Simulation summary

* Zn<sub>2</sub>AlCr<sub>3</sub>Se<sub>8</sub> [R-3m]: r2SCAN + SOC anisotropy constant K -0.089 MJ/m³, magnetic anisotropy energy (MAE) -0.054 meV per magnetic atom
* Fe4Ru8Ga3Ge [R-3m]: r2SCAN + SOC anisotropy constant K 2.88 MJ/m³, magnetic anisotropy energy (MAE) 0.95 meV per magnetic atom
* Cr5Ge3B [P63/mcm]: r2SCAN + SOC anisotropy constant K 0.19 MJ/m³, magnetic anisotropy energy (MAE) 0.026 meV per magnetic atom, magnetocrystalline anisotropy field μ₀H_A 0.59 T, magnetic hardness parameter κ 0.61, upper bound on (BH)_max 127 kJ/m³, magnetization due to electron spin 0.80 T
* Sr4MnP4 [P42/nmc]: r2SCAN + SOC anisotropy constant K 0.098 MJ/m³, magnetic anisotropy energy (MAE) 0.15 meV per magnetic atom, magnetization due to electron spin 0.14 T
* FePt<sub>2</sub> [Immm]: r2SCAN + SOC anisotropy constant K 4.77 MJ/m³, magnetic anisotropy energy (MAE) 1.3 meV per magnetic atom, magnetocrystalline anisotropy field μ₀H_A 11 T, magnetic hardness parameter κ 2.35, upper bound on (BH)_max 216 kJ/m³, magnetization due to electron spin 1.04 T
* LaMnGe<sub>2</sub> [Cmcm]: r2SCAN + SOC anisotropy constant K 0.69 MJ/m³, magnetic anisotropy energy (MAE) 0.37 meV per magnetic atom
* Cu<sub>2</sub>MnGeTe<sub>4</sub> [I-42m]: r2SCAN + SOC anisotropy constant K 0.12 MJ/m³, magnetic anisotropy energy (MAE) 0.17 meV per magnetic atom
* MnScN<sub>2</sub> [C2/m]: r2SCAN + SOC anisotropy constant K 0.30 MJ/m³, magnetic anisotropy energy (MAE) 0.077 meV per magnetic atom
* NiIr<sub>3</sub> [Cmmm]: r2SCAN + SOC anisotropy constant K 5.11 MJ/m³, magnetic anisotropy energy (MAE) 1.7 meV per magnetic atom, magnetocrystalline anisotropy field μ₀H_A 28 T, magnetic hardness parameter κ 5.61, upper bound on (BH)_max 41 kJ/m³, magnetization due to electron spin 0.45 T
* Co2Si-type Fe<sub>2</sub>P: r2SCAN + SOC anisotropy constant K 0.80 MJ/m³, magnetic hardness parameter κ 0.94, upper bound on (BH)_max 229 kJ/m³, magnetization due to electron spin 1.07 T; vs experimental value: Fe2P (hexagonal, P-62m): magnetic anisotropy constant 2.3 MJ/m³ (4.2 K), saturation moment per atom 0.98 μB
* MnPtZn<sub>4</sub> [Cmmm]: r2SCAN + SOC anisotropy constant K 2.56 MJ/m³, magnetic anisotropy energy (MAE) 1.4 meV per magnetic atom
* LiRa<sub>2</sub>Fe<sub>2</sub>N<sub>3</sub> [C2/c]: r2SCAN + SOC anisotropy constant K 0.080 MJ/m³, magnetic anisotropy energy (MAE) 0.037 meV per magnetic atom
* FeRhPt<sub>2</sub> [Cmmm]: r2SCAN + SOC anisotropy constant K 1.29 MJ/m³, magnetic anisotropy energy (MAE) 0.46 meV per magnetic atom, magnetocrystalline anisotropy field μ₀H_A 3.6 T, magnetic hardness parameter κ 1.41, upper bound on (BH)_max 161 kJ/m³, magnetization due to electron spin 0.90 T
* Nb<sub>2</sub>MoFe [P4/mmm]: r2SCAN + SOC anisotropy constant K 0.65 MJ/m³, magnetic anisotropy energy (MAE) 0.26 meV per magnetic atom, magnetocrystalline anisotropy field μ₀H_A 6.3 T, magnetic hardness parameter κ 3.50, upper bound on (BH)_max 13 kJ/m³, magnetization due to electron spin 0.26 T
* BaMnF<sub>6</sub> [R-3m]: r2SCAN + SOC anisotropy constant K -0.072 MJ/m³, magnetic anisotropy energy (MAE) -0.049 meV per magnetic atom, magnetization due to electron spin 0.32 T
* LaTi2Fe9 [R-3m]: r2SCAN + SOC anisotropy constant K 0.60 MJ/m³, magnetic anisotropy energy (MAE) 0.058 meV per magnetic atom, magnetocrystalline anisotropy field μ₀H_A 1.2 T, magnetic hardness parameter κ 0.71, upper bound on (BH)_max 298 kJ/m³, magnetization due to electron spin 1.22 T
* ScTaCoRu [P4mm]: r2SCAN + SOC anisotropy constant K -1.55 MJ/m³, magnetic anisotropy energy (MAE) -0.60 meV per magnetic atom, magnetization due to electron spin 0.21 T
* CaFeBN [P4/nmm]: r2SCAN + SOC anisotropy constant K -1.59 MJ/m³, magnetic anisotropy energy (MAE) -0.48 meV per magnetic atom, magnetization due to electron spin 0.48 T
* Cr3SiB4 [Pmmm]: r2SCAN + SOC anisotropy constant K 0.048 MJ/m³, magnetic anisotropy energy (MAE) 0.020 meV per magnetic atom
* TaFe<sub>2</sub>Ni [P4/mmm]: r2SCAN + SOC anisotropy constant K 4.47 MJ/m³, magnetocrystalline anisotropy field μ₀H_A 17 T, magnetic hardness parameter κ 3.53, upper bound on (BH)_max 90 kJ/m³, magnetization due to electron spin 0.67 T
* Mn<sub>2</sub>Pt<sub>3</sub>Zn [P4/mmm]: r2SCAN + SOC anisotropy constant K 0.54 MJ/m³, magnetic anisotropy energy (MAE) 0.15 meV per magnetic atom
* Cs<sub>2</sub>LiMnCl<sub>6</sub> [C2/m]: r2SCAN + SOC anisotropy constant K 0.23 MJ/m³, magnetic anisotropy energy (MAE) 0.38 meV per magnetic atom, magnetization due to electron spin 0.18 T
* Y3VCo8 [R3m]: r2SCAN + SOC anisotropy constant K 1.02 MJ/m³, magnetic anisotropy energy (MAE) 0.13 meV per magnetic atom, magnetocrystalline anisotropy field μ₀H_A 4.4 T, magnetic hardness parameter κ 1.93, upper bound on (BH)_max 68 kJ/m³, magnetization due to electron spin 0.59 T
* Ru2MnAl [P4/mmm]: r2SCAN + SOC anisotropy constant K -1.03 MJ/m³, magnetic anisotropy energy (MAE) -0.34 meV per magnetic atom